Calculations on ScVZn4 (F-43m) with DFT-r2SCAN yield a states at the Fermi level per eV per atom of its element (Sc 3d) of 0.44, a states at the Fermi level per eV per atom of its element (V 3d) of 0.72 and a states at the Fermi level per eV per atom of its element (Zn 3d) of 0.009.

Calculations on LuPd2Si (Pnma) with DFT-r2SCAN yield a states at the Fermi level per eV per atom of its element (Lu 5d) of 0.39, a states at the Fermi level per eV per atom of its element (Lu 4f) of 0.001, a states at the Fermi level per eV per atom of its element (Pd 4d) of 0.14 and a states at the Fermi level per eV per atom of its element (Si 3p) of 0.31.

With DFT-r2SCAN, we obtain for Dy8Rh5C12 (C2/m) a states at the Fermi level per eV per atom of its element (Dy 5d) of 0.23, a states at the Fermi level per eV per atom of its element (Rh 4d) of 0.24 and a states at the Fermi level per eV per atom of its element (C 2p) of 0.11.

With DFT-r2SCAN, we obtain for Cr2CoB2 (Immm) a states at the Fermi level per eV per atom of its element (Cr 3d) of 1.35, a states at the Fermi level per eV per atom of its element (Co 3d) of 1.18 and a states at the Fermi level per eV per atom of its element (B 2p) of 0.091.

With DFT-r2SCAN, we obtain for Ba2Zn7Ga (P-4m2) a states at the Fermi level per eV per atom of its element (Ba 5d) of 1.26, a states at the Fermi level per eV per atom of its element (Zn 3d) of 0.008, a states at the Fermi level per eV per atom of its element (Ga 4s) of 0.060 and a states at the Fermi level per eV per atom of its element (Ga 4p) of 0.68.

With DFT-r2SCAN, we obtain for Ca2LaZn2 (Cmcm) a states at the Fermi level per eV per atom of its element (Ca 3d) of 0.58, a states at the Fermi level per eV per atom of its element (La 5d) of 0.82, a states at the Fermi level per eV per atom of its element (La 4f) of 0.13 and a states at the Fermi level per eV per atom of its element (Zn 3d) of 0.007.

Calculations on MoInSn (Fddd) with DFT-r2SCAN yield a states at the Fermi level per eV per atom of its element (Mo 4d) of 0.92, a states at the Fermi level per eV per atom of its element (In 5s) of 0.040, a states at the Fermi level per eV per atom of its element (In 5p) of 0.19, a states at the Fermi level per eV per atom of its element (Sn 5s) of 0.027 and a states at the Fermi level per eV per atom of its element (Sn 5p) of 0.22.

With DFT-r2SCAN, we obtain for LaRhAuGa2 (P4/nmm) a states at the Fermi level per eV per atom of its element (La 5d) of 1.03, a states at the Fermi level per eV per atom of its element (La 4f) of 0.12, a states at the Fermi level per eV per atom of its element (Rh 4d) of 0.67, a states at the Fermi level per eV per atom of its element (Au 5d) of 0.13, a states at the Fermi level per eV per atom of its element (Ga 4s) of 0.061 and a states at the Fermi level per eV per atom of its element (Ga 4p) of 0.74.

Calculations on Mn17Fe12 (I-43m) with DFT-r2SCAN yield a states at the Fermi level per eV per atom of its element (Mn 3d) of 0.41 and a states at the Fermi level per eV per atom of its element (Fe 3d) of 0.49.

Calculations on La3RhSn3 (C2/m) with DFT-r2SCAN yield a states at the Fermi level per eV per atom of its element (La 5d) of 0.68, a states at the Fermi level per eV per atom of its element (La 4f) of 0.066, a states at the Fermi level per eV per atom of its element (Rh 4d) of 0.61, a states at the Fermi level per eV per atom of its element (Sn 5s) of 0.021 and a states at the Fermi level per eV per atom of its element (Sn 5p) of 0.34.

With r²SCAN+rVV10, we obtain for La4SnSb2 (I-42d) a states at the Fermi level per eV per atom of its element (La 5d) of 1.55, a states at the Fermi level per eV per atom of its element (La 4f) of 0.12, a states at the Fermi level per eV per atom of its element (Sn 5s) of 0.009, a states at the Fermi level per eV per atom of its element (Sn 5p) of 0.21, a states at the Fermi level per eV per atom of its element (Sb 5s) of 0.010 and a states at the Fermi level per eV per atom of its element (Sb 5p) of 0.13.

With r²SCAN+rVV10, we obtain for Nb4MoS10 (R3m) a states at the Fermi level per eV per atom of its element (Nb 4d) of 1.21, a states at the Fermi level per eV per atom of its element (Mo 4d) of 0.11 and a states at the Fermi level per eV per atom of its element (S 3p) of 0.13.

With DFT-r2SCAN, we obtain for Ca2ScPd4Sn3 (P-4m2) a states at the Fermi level per eV per atom of its element (Ca 3d) of 0.34, a states at the Fermi level per eV per atom of its element (Sc 3d) of 0.71, a states at the Fermi level per eV per atom of its element (Pd 4d) of 0.21, a states at the Fermi level per eV per atom of its element (Sn 5s) of 0.037 and a states at the Fermi level per eV per atom of its element (Sn 5p) of 0.52.

With DFT-r2SCAN, we obtain for EuNi5P3 (Cmcm) a states at the Fermi level per eV per atom of its element (Eu 5d) of 0.37, a states at the Fermi level per eV per atom of its element (Eu 4f) of 0.52, a states at the Fermi level per eV per atom of its element (Ni 3d) of 0.54 and a states at the Fermi level per eV per atom of its element (P 3p) of 0.31.

With DFT-r2SCAN, we obtain for La8Ga2Si (C2/m) a states at the Fermi level per eV per atom of its element (La 5d) of 0.95, a states at the Fermi level per eV per atom of its element (La 4f) of 0.10, a states at the Fermi level per eV per atom of its element (Ga 4s) of 0.021, a states at the Fermi level per eV per atom of its element (Ga 4p) of 0.26 and a states at the Fermi level per eV per atom of its element (Si 3p) of 0.23.

With DFT-r2SCAN, we obtain for KCdIn6 (P4/mmm) a states at the Fermi level per eV per atom of its element (Cd 4d) of 0.006, a states at the Fermi level per eV per atom of its element (In 5s) of 0.053 and a states at the Fermi level per eV per atom of its element (In 5p) of 0.30.